First-principles data

Mg4AuAg2 [R-3m] | rev-vdW-DF2 | electronic DOS in a window of about ±0.2 eV centered on the Fermi energy: 0.285 states/eV per atom
BaBi₂O₆ [P-31m, trigonal], K_Ba defect | r2SCAN, against HSE06's band edges | depth of the donor charge transition level from the CBM: 1.99 eV | acceptor ionization energy ΔE_A from the valence band edge: 0.96 eV | ionization energy of the deepest defect level, measured from the nearer band edge: 0.96 eV
ZrTiZn [P4/nmm] | r²SCAN (remark: metallic, and in good metals electrons carry most of the heat) | electron thermal conductivity k_e at room temperature (WF law): 9.6 W m⁻¹ K⁻¹ | ratio of bulk to shear moduli (K/G): 2.46 | longitudinal wave velocity: 5.06 km s⁻¹ | shear-wave speed c_s: 2.60 km s⁻¹ | average sound velocity: 2.91 km s⁻¹ | Debye temperature: 330 K | κ_ph,min: 0.83 W m⁻¹ K⁻¹
KMnGeF5 [C2/c] | r2SCAN+U | E above hull: 182 meV/atom | ρ: 3.22 g/cm³